- ZrAl₂BaO₆ (R32): LAK cell volume (hexagonal axes, 30 atoms) 332.5 Å³
- Pt₃CaB₂ (P6/mmm): DFT-LDA volume of the conventional unit cell (6 atoms) 80.69 Å³, volume per atom 13.45 Å³
- MoW₂TaSe₈ (P3m1): GFN1-xTB (tight binding) unit cell volume 227.7 Å³, number of formula units Z 1
- BiSnSbS₄ (I4̄m2): PET-OMAD-S (machine-learned potential) unit cell volume 342.3 Å³, number of formula units Z 2
- IrMo (Pmma): MACE-MPA-0 (machine-learned potential) unit cell volume (12 atoms) 180.1 Å³
- AlFe₂La₂SiC (Cm): DFT (PBEsol) conventional cell volume (Z = 2) 244.5 Å³
- Hg₂SSe (Cc): Stillinger-Weber (force field) unit cell volume (32 atoms) 850.5 Å³, volume per atom 26.58 Å³
- ZnBeS₂ (P4̄m2): r2SCAN meta-GGA unit cell volume (Z = 1) 67.60 Å³, volume per atom 16.90 Å³
- Al₂BP₃ (Imm2): DFT-LDA volume of the unit cell (12 atoms) 203.7 Å³
- InAg₅Sr (I4̄m2): r2SCAN meta-GGA volume of the unit cell 293.8 Å³, number of formula units Z 2
- LiSi2B (P42/mnm): r2SCAN meta-GGA unit-cell volume 212.8 Å³, number of atoms in the cell 16
- CeAu2Ge2 (Fmmm): SevenNet-l3i5 (machine-learned potential) unit cell volume 420.2 Å³, number of formula units Z 4, volume per atom 21.01 Å³
- Hf3ZrS8 (Cmmm): SevenNet-l3i5 (machine-learned potential) conventional cell volume 483.2 Å³, number of formula units Z 2
- Ag₂AuSc (I4/mmm): HSE06 hybrid DFT unit cell volume 145.1 Å³, number of formula units Z 2
- Ag₂CaS₂ (I4/mmm): WC unit cell volume 196.0 Å³, number of atoms in the cell 10
- MoAl₂ (P4/mmm): DFT (PBE) unit-cell volume (3 atoms) 57.57 Å³
- PdNiLa₂ (P4/mmm): PET-OMat-S (machine-learned potential) unit-cell volume (4 atoms) 94.22 Å³
- ZnV₄C₂P (P6̄m2): DFT (PBEsol) volume of the unit cell (8 atoms) 89.87 Å³, volume per atom 11.23 Å³
- Ta5VN3 (Cm): MACE-MPA-0 (machine-learned potential) cell volume V (Z = 2) 236.3 Å³
- InCsSiF₆ (F4̄3m): r²SCAN+rVV10 unit cell volume (Z = 4) 631.8 Å³
- In₈BeY₇Te₁₆ (C2): r2SCAN meta-GGA unit-cell volume 2125 Å³, number of formula units Z 2
- HfRb₃S₃ (C2/m): r²SCAN+rVV10 cell volume 917.0 Å³, number of formula units Z 4
- ScRbCs₂F₆ (Fm3̄m): MS0 unit cell volume 839.6 Å³, number of formula units Z 4
- spinel Ga₂CoO₄: SevenNet-l3i5 (machine-learned potential) (remark: not the ground state) cell volume (56 atoms) 604.5 Å³